Computed values

Sr2LaF7 in P3m1
functional: HSE06
magnetization M: 0.00 Bohr magnetons per atom